Calculated properties

Task: estimate the HSE06 hybrid DFT result for Al on Ga's site next to C on O's site in β-Ga2O3 in C2/m (remark: Al_Ga–C_O(+2) has rearranged away from the named sites; the host may rearrange around Al_Ga–C_O(+2)).
Answer: magnetic moment (q = +2) 0 μB

Task: estimate the r2SCAN meta-GGA result for the titanium manganese aluminum carbide Ti2Mn4Al3C3 in C2/c, no. 15.
Answer: shortest Mn–C bond length 1.98 Å, shortest Ti–C bond length 2.12 Å and shortest Mn–Al bond length 2.64 Å

Q: What does r2SCAN meta-GGA give for the lanthanum rhodium tin boride LaRh3SnB in Cmcm, no. 63?
A: The V_zz at the B nucleus is 0.63 ×10²¹ V/m², the B quadrupolar asymmetry parameter η_Q is 0.06, the absolute value of the nuclear quadrupole coupling constant of boron is 0.619 MHz and the highest nuclear quadrupole resonance frequency of boron is 0.310 MHz.

Q: What does r2SCAN meta-GGA give for FeNi6Zn in P4/mmm?
A: The formation energy from the elements is -0.13 eV atom⁻¹.

Q: What does r2SCAN meta-GGA give for MgLu2SiO6 in R-3, no. 148?
A: The Hill shear modulus is 76.65 GPa, the E_VRH is 199.5 GPa, the C11 is 333.7 GPa, the C12 is 136.3 GPa and the C13 is 62.43 GPa.

Q: What does BLYP give for a neutral vacancy on the La sublattice (site 3 of 3) in lanthanum iridium oxide La5Ir2O12 in C2/m, no. 12 (38-atom supercell)?
A: The density of electronic states g(E) within roughly 0.4 eV on either side of the Fermi level is 0.467 states/eV per atom.

Task: estimate the r2SCAN meta-GGA result for the Sr-Rh-Pt-Zn compound Sr2RhPtZn in Imm2, no. 44.
Answer: V_zz at the Sr nucleus -6.25 ×10²¹ V/m², Sr quadrupolar asymmetry parameter η_Q 0.91, absolute value of the nuclear quadrupole coupling constant of strontium 46.1 MHz, highest nuclear quadrupole resonance frequency of strontium 7.14 MHz, V_zz at the Rh nucleus -12.0 ×10²¹ V/m² and Rh quadrupolar asymmetry parameter η_Q 0.51

Task: estimate the r2SCAN meta-GGA result for the La-Ru-Rh compound La2RuRh3 in P6_3/mmc, no. 194.
Answer: N(E_F) 0.48 per eV per atom

Task: estimate the HSE06 hybrid DFT result for alpha-VIr in Cmmm, no. 65.
Answer: density of electronic states g(E) within roughly 0.4 eV on either side of the Fermi level 0.187 states/eV per atom

Task: estimate the r2SCAN-L result for Zn3S2Te in I-4m2, no. 119 (remark: doubtful).
Answer: directionally averaged hole effective mass (harmonic mean) 0.333 m_0

Q: What does AM05 give for Ba5Sb2P2 in Cc, no. 9 (remark: doubtful: it includes the strain energy of another functional's geometry)?
A: The formation energy from the elements is -1.00 eV atom⁻¹.

Q: What does r2SCAN+rVV10 give for the gadolinium plutonium bromide GdPuBr6 in C2, no. 5?
A: The V_zz at the Gd nucleus is 2.46 ×10²¹ V/m², the Gd quadrupolar asymmetry parameter η_Q is 0.13, the absolute value of the nuclear quadrupole coupling constant of gadolinium is 75.4 MHz and the highest nuclear quadrupole resonance frequency of gadolinium is 37.8 MHz.

Task: estimate the PET-OMat-S (machine-learned potential) result for Ni2CuAl in I4/mmm (+0.5% biaxial strain in the (001) plane) (remark: without LO-TO splitting).
Answer: top zone-centre optical mode 322 cm-1

Task: estimate the r2SCAN meta-GGA result for the hafnium titanium nitride HfTiN in Cmmm, no. 65 (remark: metallic, and in good metals electrons carry most of the heat).
Answer: Wiedemann–Franz estimate of κ_e at T = 300 K 24 W m-1 K-1, K/μ 1.82, longitudinal sound velocity 6.11 km s⁻¹, shear-wave speed c_s 3.44 km s⁻¹, Debye sound velocity v_D 3.83 km s⁻¹, Debye temperature 475 K and amorphous limit of the lattice thermal conductivity 1.3 W m-1 K-1

Q: What does r2SCAN+rVV10 give for GeAs2Te4 in R-3m, no. 166?
A: The V_zz at the Ge nucleus is 0.81 ×10²¹ V/m², the Ge quadrupolar asymmetry parameter η_Q is 0.00, the absolute value of the nuclear quadrupole coupling constant of germanium is 3.85 MHz, the highest nuclear quadrupole resonance frequency of germanium is 0.642 MHz, the V_zz at the As nucleus is 0.28 ×10²¹ V/m² and the As quadrupolar asymmetry parameter η_Q is 0.00.

Task: estimate the r2SCAN+rVV10 shifted to the HSE06 gap result for C16H17N3O2 in P-1, no. 2.
Answer: lowest photon energy with direct absorption coefficient α_dir ≥ 1 μm⁻¹ 5.00 eV, theoretical absorption threshold measured from the band-gap energy 0.11 eV, lowest photon energy with direct absorption coefficient α_dir ≥ 10 μm⁻¹ 5.09 eV, direct optical absorption coefficient α at λ = 589 nm 0.00 per μm and theoretical maximum power conversion efficiency of a 0.5 μm thick solar cell from direct absorption 0.0 %